Calculated properties

Q: What does PBEsol give for trigonal calcium cadmium arsenide (CaCd2As2) [P-3m1]?
A: The lowest optical phonon at the zone centre (negative if imaginary) is 63.82 cm⁻¹, the mean lattice thermal conductivity at 300 K is 2.469 W/(m K), the lattice thermal conductivity across the c axis at 300 K is 2.678 W/(m K) and the mean lattice thermal conductivity at 300 K with a single isotope of each element is 2.483 W/(m K).

Task: estimate the PBE result for tetragonal intermetallic Li2TiZn3 [P4/mmm].
Answer: density 4.76 g/cm³, energy above competing phases 42 meV/atom, cohesive energy 2.14 eV/atom and states at Fermi level 0.55 per eV per atom

Task: estimate the r²SCAN result for tetragonal Zn4P2Se [I-4m2] (temperature: 300, doping: 18).
Answer: conductivity mass with 10¹⁸ electrons per cm³ at 300 K 0.17 mₑ, complexity factor with 10¹⁸ electrons per cm³ at 300 K 1.0, peak power factor with electrons at 300 K for 10 fs along the best axis 10.6 μW/(cm K²), conductivity mass with 10¹⁸ holes per cm³ at 300 K 0.40 mₑ, complexity factor with 10¹⁸ holes per cm³ at 300 K 3.3 and peak power factor with holes at 300 K for 10 fs along the best axis 11.9 μW/(cm K²)

Task: estimate the r²SCAN result for tetragonal Ti3Mo2Si3C [P4/mmm].
Answer: density 5.77 g/cm³, energy above competing phases 412 meV/atom, cohesive energy 5.56 eV/atom and states at Fermi level 0.63 per eV per atom

Task: estimate the r²SCAN result for Na2(BF4)(BH4) [P3m1].
Answer: density 1.72 g/cm³, energy above competing phases 56 meV/atom and cohesive energy 4.01 eV/atom

Task: estimate the PBE result for InAl2SbAs2 [I-4m2].
Answer: transverse speed of sound in a polycrystal 2.648 km/s and elastic Debye temperature 290.1 K

Q: What does r²SCAN give for triclinic calcium hafnium oxide (Ca2Hf5O12) [P-1]?
A: The volume is 12.5 Å³ per atom.

Task: estimate the PBEsol result for rh-In2O3 (-2.4% (0001) biaxial strain, out-of-plane dimension fixed).
Answer: static dielectric constant 11.4

Task: estimate the r2SCAN+U result for orthorhombic barium europium nickel oxide (BaEu2NiO5) [Immm].
Answer: theoretical band gap 0.18 eV

Task: estimate the r²SCAN result for CaGaSnN3 [R3m].
Answer: net magnetic moment 0.00 μB per atom

Q: What does PET-OMAD give for hexagonal scandium molybdenum silicide (ScMoSi) [P-62m]?
A: The rise of pressure for each kelvin at fixed volume and 300 K by a learned potential is 3.71 MPa/K.

Q: What does PBEsol give for monoclinic potassium lanthanum hafnium sulfide (KLaHf2S6) [C2/m]?
A: The net magnetic moment is 0.00 μB per atom.

Task: estimate the r2SCAN+rVV10 result for monoclinic RbB2F7 [P2/c].
Answer: net magnetic moment 0.00 μB per atom

Q: What does r2SCAN+U give for orthorhombic NiFeO(AsO4) [Pnma]?
A: The largest altermagnetic splitting is 0.18 eV, the mean altermagnetic splitting is 0.019 eV and the lead of the best altermagnetic order over the best other is 8.5 meV per magnetic atom.

Q: What does r²SCAN give for CaScSi [I4/mmm]?
A: The density is 2.56 g/cm³, the energy above competing phases is 67 meV/atom, the cohesive energy is 4.18 eV/atom and the states at Fermi level is 0.42 per eV per atom.

Task: estimate the HSE06 result for monoclinic manganese chromium vanadium sulfide (MnCr4VS8) [P2/m].
Answer: largest atomic moment 4.38 μB and magnetisation 0.00 T

Task: estimate the r²SCAN result for a (010)-oriented surface of orthorhombic titanium niobium boride (TiNbB2) [Amm2] (6.5 Å thick film).
Answer: density of states within about 0.2 eV of the Fermi level 0.663 states/eV per atom

Task: estimate the r²SCAN result for tetragonal intermetallic LiBi [P4/mmm] (under 1 GPa pressure) (remark: doubtful).
Answer: lowest optical phonon at the zone centre (negative if imaginary) 175.0 cm⁻¹

Q: What does PBE give for Er2HfO4Br2 [Ccce] (remark: 4f moments left out)?
A: The net magnetic moment is 0.00 μB per atom.

Q: What does LDA give for GaAlN2 [P4/mmm]?
A: The theoretical band gap is 1.08 eV.

Q: What does PBE give for beta-FeB [Pnma] (-2% biaxial strain in the (001) plane) (remark: doubtful)?
A: The energy relative to the unstrained cell is 10.36 meV/atom.

Q: What does EAM (force field) give for tetragonal intermetallic W2Ta [I4/mmm]?
A: The lowest optical phonon at the zone centre (negative if imaginary) is 145.0 cm⁻¹.

Q: What does Boltzmann equation in r2SCAN give for spinel Y2CdS4 [Fd-3m] (temperature: 300)?
A: The mean lattice thermal conductivity in r2SCAN at 300 K is 6 W/(m K), the lattice thermal conductivity in its worst direction at 300 K by the Boltzmann equation in r2SCAN is 6.03 W/(m K), the ratio of the best direction's lattice thermal conductivity to the worst's at 300 K by the Boltzmann equation in r2SCAN is 1.00, the mean width of the phonons, as a share of their frequency, at 300 K by the Boltzmann equation in r2SCAN is 1.6 % and the share of the lattice thermal conductivity that is tunnelling between modes at 300 K by the Boltzmann equation in r2SCAN is 4 %.

Task: estimate the PBEsol result for MoP [P-6m2] (+1.6% uniaxial strain along [0001], other dimensions held).
Answer: resistivity from phonons at 300 K (in the basal plane) 12.33 μΩ cm, resistivity from phonons at 300 K (along c) 8.921 μΩ cm, electron-phonon coupling constant λ 0.278 and electrons' mean free path at 300 K 10.61 nm

Q: What does PET-OMat-S (machine-learned potential) give for Zr2CN [P-3m1]?
A: The formation energy is -1.25 eV per atom.

Q: What does r²SCAN give for GaAlF6 [Imma]?
A: The net magnetic moment is 0.00 μB per atom.

Q: What does LAK give for cubic KTaO3 (+1% (001) biaxial strain)?
A: The energy relative to the unstrained cell is 3.258 meV/atom and the mean in-plane stress, positive in tension is 4.731 GPa.

Q: What does r2SCAN+rVV10 give for cubic copper antimonide (Cu3Sb) [Fm-3m]?
A: The volume is 14.5 Å³ per atom.

Task: estimate the r2SCAN+U result for monoclinic Li2Co2(SO4)3 [C2].
Answer: density 2.81 g/cm³ and energy above competing phases 42 meV/atom

Task: estimate the rev-vdW-DF2 result for a (11-20)-oriented surface of rhombohedral CdGeO3 [R-3c] (10.6 Å thick film) (remark: doubtful: the cells may differ in a second way, such as a distortion that only some of them made, so their differences needn't come from the stated change).
Answer: surface electron affinity 5.35 eV

Task: estimate the PBEsol result for trigonal intermetallic Mg5PbBi2 [P-3m1] (compare: mixture).
Answer: volume in PBEsol 27.84 Å³ per atom and formation energy in PBEsol -0.148 eV per atom

Task: estimate the PET-OMAD-S (machine-learned potential) result for SrCaMg4Sb4 [C2/m].
Answer: transverse speed of sound in a polycrystal 2.497 km/s and elastic Debye temperature 269.4 K